We ran HSE06 on the Si–Sr complex (Si_Al–Sr_La) in rhombohedral lanthanum aluminum oxide and found that its pairing energy for neutral pair from neutral constituents (positive if bound) is 5.25 eV.